First-principles data

LiCrTe2 (P-3m1); DFT (PBEsol); unit cell volume (4 atoms) 88.80 Å³
cubic CaZn (Pm-3m); BEEF-vdW; cell volume V (2 atoms) 51.75 Å³
tetragonal NbZrCrN3 (I4mm); DFT (PBE) (remark: not the ground state); conventional cell volume 130.3 Å³; number of formula units Z 2; volume per atom 10.86 Å³
monoclinic Au2HgGeS2Se2 (C2); r2SCAN0; volume of the conventional unit cell 434.6 Å³; number of atoms in the cell 16; volume per atom 27.16 Å³